| compound | space group | case | theory | surface energy γ [J m-2] |
|---|---|---|---|---|
| monoclinic TaRuSi (010) | P2<sub>1</sub>/m, #11 | 3.7 Å film | DFT-PBEsol | 2.7 |